First-principles data

Hf10FeSnSb4 [I422] / r2SCAN meta-GGA / sizes of spin moments (with spin-orbit coupling, Fe) 2.58 μB